First-principles data

According to HSEsol, a (11-20) slab of trigonal RuNi intermetallic in No. 156 (6.6 Å film) has a workfunction of 4.59 eV. At the HSE06 level, a missing Lu atom (V_Lu) in rhombohedral sodium lutetium sulfide (NaLuS2) in No. 166 (remark: further charges may be stable) shows a trap level E_t − E_v (+2/+1) of 0.06 eV, a trap depth E_c − E_t (+2/+1) of 3.22 eV, a trap level E_t − E_v (+1/-1) of 1.13 eV, a trap depth E_c − E_t (+1/-1) of 2.15 eV, a trap level E_t − E_v (-1/-3) of 1.37 eV and a trap depth E_c − E_t (-1/-3) of 1.91 eV. According to r2SCAN+rVV10, monoclinic Br6Cu2GeK2 in No. 12 has an electron DOS mass m_de of 0.50 m₀, a N_c at 300 K of 8.7e+18 per cm³, an energy difference between the first and second conduction bands of 1.12 eV, a m_h* of 2.0 m₀, a hole DOS effective mass of 3.0 m₀ and a valence band effective density of states N_v at 300 K of 1.3e+20 per cm³. According to r2SCAN, orthorhombic Zr2Zn2In intermetallic in No. 65 has a formation energy per atom of -0.41 eV atom⁻¹. At the r2SCAN level, Mg2NiRuAs2 in Ibam shows an avg. Im ε_inter for λ from 800 to 2500 nm of 22. According to r2SCAN, orthorhombic thallium praseodymium molybdenum oxide (TlPrMo2O8) in No. 60 has a formation energy per atom of -2.42 eV atom⁻¹. According to r2SCAN+rVV10, Ba2ZrO4(110) deposited on AlGaN2(100) [wurtzite (11-20)] has an interfacial work of separation of 1.95 J/m2, a d_min (film–substrate) of 1.77 Å and a dipole potential step across the interface of -1.30 eV. According to r2SCAN, Sc4SnCBi in Cmcm has a CIELAB lightness of 72, a colour parameter a* of 2, a CIELAB b* (+ yellow, − blue) of 3 and a chroma (C*_ab) of 3. According to r2SCAN+D3(BJ), rhombohedral silver tin chloride (Ag2SnCl6) in No. 148 has a mean atomic volume of 24.0 Å^3/atom. At the rSCAN level, tetragonal Ni2AuIn intermetallic in No. 123 shows a density of electronic states g(E) within roughly 0.2 eV on either side of the Fermi level of 0.294 states/eV per atom and a mean carrier speed at the Fermi energy of 4.234 10⁵ m/s. At the GW (G0W0 from r2SCAN) level, tetragonal F2Sr2Te in No. 139 (start: r²SCAN) shows a computed electronic band gap of 4.16 eV. At the r2SCAN+rVV10 level, monoclinic cobalt vanadium telluride (CoV2Te6) in No. 12 shows a V NQCC (absolute value) of 4.76 MHz and a max. NQR freq. (V) of 1.01 MHz.